When KNaCl₂ (P4/mmm) is calculated with r2SCAN+rVV10, the conventional cell volume is 106.3 Å³ and the number of atoms in the cell is 4.

We ran rVV10 on Re₂S₃Se (P3m1) and found that its conventional cell volume is 114.3 Å³ and its number of formula units Z is 1.